DFT results

Within PET-OMAD-S (machine-learned potential), GeO8Si2Sn (space group Immm) is found to have a unit-cell volume of 223.0 Å³, a number of atoms in the cell of 24 and a volume per atom of 9.293 Å³.
Au5MgPd6 (space group Cmmm) was studied in r2SCAN meta-GGA, where its cell volume (Z = 2) equals 388.1 Å³.
BC2W2 (space group Imm2) was studied in GGA-PBEsol, where its unit cell volume equals 92.04 Å³ and its number of formula units Z equals 2.
Within GGA-PBEsol, BaMg2Sb2 (space group P-3m1) is found to have a cell volume of 158.2 Å³, a number of formula units Z of 1 and a volume per atom of 31.65 Å³.